## Hg₄TeSe₂S (space group I4̄2m), electrons as charge carriers
r2SCAN+SOC results
remark: The undoped crystal's own electrons and holes change the coefficient by 10 μV/K or more up to 10¹⁸ per cm³ at 300 K, up to 10¹⁹ at 600 K and up to 10¹⁹ at 900 K, and the second set's often at heavier doping and lower temperature too. Those values hang on the gap, and on giving electrons and holes the same relaxation time. r2SCAN usually makes a gap too narrow. HSE06 gives these bands a gap of 0.03 eV
Seebeck coefficient at 600 K and a carrier concentration of 1e+18 cm⁻³: -58 μV K⁻¹
Seebeck coefficient at 600 K and a carrier concentration of 1e+19 cm⁻³: -83 μV K⁻¹
Seebeck coefficient at 600 K and a carrier concentration of 1e+20 cm⁻³: -45 μV K⁻¹

## SmRu₂B₂ (space group Fddd)
r2SCAN meta-GGA results
electron–phonon mass-enhancement parameter λ: 0.37
relative contribution of the three lowest phonon branches to λ: 29 %
superconducting T_c without 4f moments: 0.15 K
anisotropic-gap critical temperature with the 4f electrons treated as non-magnetic: 0.25 K
McMillan estimate of T_c with the 4f electrons treated as non-magnetic: 0.18 K
Allen-Dynes superconducting critical temperature in the absence of 4f moments: 0.19 K

## CaMg₃GeN₄ (space group Cm)
r2SCAN with HSE06 band edges results
p-type Fermi-level pinning energy relative to the valence band maximum: 0.82 eV
n-type pinning energy below the conduction band minimum: 0.57 eV

## Mg₂ZnN₂ (space group C2/m)
DFT (PBEsol) results
m_e*: 0.17 m0